Simulation summary

At the r2SCAN+rVV10 level, tetragonal EuBr$_{2}$ in P4/n shows a rms displacement along one axis at 0 K (Eu) of 0.042 Å and a rms displacement along one axis at 0 K (Br) of 0.050 Å.

At the r2SCAN level, cubic Cs$_{2}$KIrO$_{6}$ in Fm-3m shows a rms displacement along one axis at 0 K (Cs) of 0.047 Å, a rms displacement along one axis at 0 K (K) of 0.055 Å, a rms displacement along one axis at 0 K (Ir) of 0.031 Å and a rms displacement along one axis at 0 K (O) of 0.069 Å.

According to r2SCAN, triclinic Y$_{3}$(BO$_{3}$)S$_{3}$ in P-1 has a rms displacement along one axis at 0 K (Y) of 0.038 Å, a rms displacement along one axis at 0 K (B) of 0.053 Å, a rms displacement along one axis at 0 K (O) of 0.058 Å and a rms displacement along one axis at 0 K (S) of 0.049 Å.

According to r2SCAN, Ba7Ti(BO3)6 in R-3 has a rms displacement along one axis at 0 K (Ba) of 0.039 Å, a rms displacement along one axis at 0 K (Ti) of 0.039 Å, a rms displacement along one axis at 0 K (B) of 0.055 Å and a rms displacement along one axis at 0 K (O) of 0.063 Å.

According to r2SCAN, ErOF in R-3m has a rms displacement along one axis at 0 K (Er) of 0.029 Å, a rms displacement along one axis at 0 K (O) of 0.052 Å and a rms displacement along one axis at 0 K (F) of 0.058 Å.

According to r2SCAN, Nb2Se in C2/m has a rms displacement along one axis at 0 K (Nb) of 0.035 Å and a rms displacement along one axis at 0 K (Se) of 0.038 Å.

At the r2SCAN level, LiBa3IrO6 in C2/c shows a rms displacement along one axis at 0 K (Li) of 0.102 Å, a rms displacement along one axis at 0 K (Ba) of 0.036 Å, a rms displacement along one axis at 0 K (Ir) of 0.027 Å and a rms displacement along one axis at 0 K (O) of 0.060 Å.

According to r2SCAN+rVV10, orthorhombic Rb$_{2}$MnSe$_{2}$ in Ibam has a rms displacement along one axis at 0 K (Rb) of 0.055 Å, a rms displacement along one axis at 0 K (Mn) of 0.050 Å and a rms displacement along one axis at 0 K (Se) of 0.050 Å.

At the r2SCAN level, Ba2WMoO8 in I-4 shows a rms displacement along one axis at 0 K (Ba) of 0.038 Å, a rms displacement along one axis at 0 K (W) of 0.033 Å, a rms displacement along one axis at 0 K (Mo) of 0.038 Å and a rms displacement along one axis at 0 K (O) of 0.065 Å.

According to r2SCAN, kyanite-type Al2GeO5 in P-1 has a rms displacement along one axis at 0 K (Al) of 0.042 Å, a rms displacement along one axis at 0 K (Ge) of 0.032 Å and a rms displacement along one axis at 0 K (O) of 0.049 Å.

At the r2SCAN+rVV10 level, Ba4SiAs4 in P-43n shows a rms displacement along one axis at 0 K (Ba) of 0.042 Å, a rms displacement along one axis at 0 K (Si) of 0.050 Å and a rms displacement along one axis at 0 K (As) of 0.046 Å.

According to r2SCAN, CaBe2P2 in P-3m1 has a rms displacement along one axis at 0 K (Ca) of 0.048 Å, a rms displacement along one axis at 0 K (Be) of 0.070 Å and a rms displacement along one axis at 0 K (P) of 0.047 Å.

At the r2SCAN level, tetragonal Hf$_{5}$BN$_{4}$ in I4/m shows a rms displacement along one axis at 0 K (Hf) of 0.027 Å, a rms displacement along one axis at 0 K (B) of 0.050 Å and a rms displacement along one axis at 0 K (N) of 0.051 Å.

At the r2SCAN level, orthorhombic Mo$_{2}$C in Pnnm shows a rms displacement along one axis at 0 K (Mo) of 0.032 Å and a rms displacement along one axis at 0 K (C) of 0.051 Å.

According to r2SCAN+rVV10, tetragonal ordered Cd$_{0.25}$Zn$_{0.75}$Se in P-4m2 has a rms displacement along one axis at 0 K (Cd) of 0.046 Å, a rms displacement along one axis at 0 K (Zn) of 0.049 Å and a rms displacement along one axis at 0 K (Se) of 0.043 Å.

At the r2SCAN+rVV10 level, tetragonal Ga$_{2}$SnTe in I-42d shows a rms displacement along one axis at 0 K (Ga) of 0.048 Å, a rms displacement along one axis at 0 K (Sn) of 0.041 Å and a rms displacement along one axis at 0 K (Te) of 0.040 Å.

At the r2SCAN+rVV10 level, cubic ordered Mg$_{0.25}$Hg$_{0.75}$S in P-43m shows a rms displacement along one axis at 0 K (Mg) of 0.062 Å, a rms displacement along one axis at 0 K (Hg) of 0.049 Å and a rms displacement along one axis at 0 K (S) of 0.055 Å.

At the r2SCAN level, spinel MgGa2O4 in Fd-3m shows a rms displacement along one axis at 0 K (Mg) of 0.047 Å, a rms displacement along one axis at 0 K (Ga) of 0.035 Å and a rms displacement along one axis at 0 K (O) of 0.051 Å.

At the r2SCAN+U level, monoclinic MnVF$_{4}$ in P2$_{1}$/c shows a rms displacement along one axis at 0 K (Mn) of 0.045 Å, a rms displacement along one axis at 0 K (V) of 0.042 Å and a rms displacement along one axis at 0 K (F) of 0.065 Å.

At the r2SCAN level, CuIrF6 in P-1 shows a rms displacement along one axis at 0 K (Cu) of 0.042 Å, a rms displacement along one axis at 0 K (Ir) of 0.030 Å and a rms displacement along one axis at 0 K (F) of 0.062 Å.

According to r2SCAN+rVV10, B1 MgTe has a rms displacement along one axis at 0 K (Mg) of 0.067 Å and a rms displacement along one axis at 0 K (Te) of 0.041 Å.

At the r2SCAN level, Li5Pt2H9 in I4/mcm shows a rms displacement along one axis at 0 K (Li) of 0.103 Å, a rms displacement along one axis at 0 K (Pt) of 0.035 Å and a rms displacement along one axis at 0 K (H) of 0.152 Å.

At the r2SCAN level, trigonal Cs$_{2}$TcF$_{6}$ in P-3m1 shows a rms displacement along one axis at 0 K (Cs) of 0.047 Å, a rms displacement along one axis at 0 K (Tc) of 0.040 Å and a rms displacement along one axis at 0 K (F) of 0.072 Å.

According to r2SCAN, tetragonal Zr$_{2}$Co in I4/mcm has a rms displacement along one axis at 0 K (Zr) of 0.039 Å and a rms displacement along one axis at 0 K (Co) of 0.045 Å.

At the r2SCAN+U level, rhombohedral BaMn(SO$_{4}$)$_{2}$ in R-3 shows a rms displacement along one axis at 0 K (Ba) of 0.039 Å, a rms displacement along one axis at 0 K (Mn) of 0.046 Å, a rms displacement along one axis at 0 K (S) of 0.043 Å and a rms displacement along one axis at 0 K (O) of 0.063 Å.

At the r2SCAN level, monoclinic Bi$_{3}$TiNbO$_{9}$ in P2$_{1}$ shows a rms displacement along one axis at 0 K (Bi) of 0.035 Å, a rms displacement along one axis at 0 K (Ti) of 0.039 Å, a rms displacement along one axis at 0 K (Nb) of 0.033 Å and a rms displacement along one axis at 0 K (O) of 0.060 Å.

At the r2SCAN+U+rVV10 level, monoclinic LiCrBr$_{4}$ in P2/m shows a rms displacement along one axis at 0 K (Li) of 0.101 Å, a rms displacement along one axis at 0 K (Cr) of 0.044 Å and a rms displacement along one axis at 0 K (Br) of 0.047 Å.

According to r2SCAN, monoclinic ZnAs$_{2}$ has a rms displacement along one axis at 0 K (Zn) of 0.047 Å and a rms displacement along one axis at 0 K (As) of 0.041 Å.

According to r2SCAN+rVV10, tetragonal CsBrF in I4/mmm has a rms displacement along one axis at 0 K (Cs) of 0.049 Å, a rms displacement along one axis at 0 K (Br) of 0.054 Å and a rms displacement along one axis at 0 K (F) of 0.078 Å.

At the r2SCAN level, rhombohedral CsMgH$_{3}$ in R-3m shows a rms displacement along one axis at 0 K (Cs) of 0.046 Å, a rms displacement along one axis at 0 K (Mg) of 0.060 Å and a rms displacement along one axis at 0 K (H) of 0.149 Å.

According to r2SCAN, trigonal Mg$_{2}$ZnSb$_{2}$ in P3m1 has a rms displacement along one axis at 0 K (Mg) of 0.069 Å, a rms displacement along one axis at 0 K (Zn) of 0.054 Å and a rms displacement along one axis at 0 K (Sb) of 0.044 Å.

At the r2SCAN level, orthorhombic Nd$_{3}$SbO$_{7}$ in Cmcm shows a rms displacement along one axis at 0 K (Nd) of 0.033 Å, a rms displacement along one axis at 0 K (Sb) of 0.028 Å and a rms displacement along one axis at 0 K (O) of 0.057 Å.